## Ac$_5$Ni$_6$Rh$_4$B$_{10}$C$_5$ (I$\bar{4}$m2, No. 119)
DFT-r2SCAN results
net magnetic moment: 0.00 μB/formula unit

## LiAgPdCl$_6$ (P312, No. 149)
DFT-r2SCAN results
net magnetic moment: 0.00 μB/formula unit

## TaNbMo$_2$C$_2$N$_2$ (P3m1, No. 156)
DFT-r2SCAN results
net magnetic moment: 0.00 μB/formula unit

## BeB$_2$O$_4$ (I$\bar{4}$, No. 82)
DFT-PBE results
net magnetic moment: 0.00 μB/formula unit

## SnGeSiS$_6$ (P1, No. 1)
r2SCAN+rVV10 results
net magnetic moment: 0.00 μB/formula unit

## Cs7NbBi2Sb2 (Pmn21)
r2SCAN+rVV10 results
net magnetic moment: 0.00 μB/formula unit

## MnFe$_4$Al (P$\bar{1}$, No. 2)
DFT-r2SCAN results
net magnetic moment: 13.6 μB/formula unit

## La$_2$Cr$_4$SiGe$_3$C$_2$ (I4mm, No. 107)
DFT-r2SCAN results
remark: another spin order may be lower
net magnetic moment: 5.99 μB/formula unit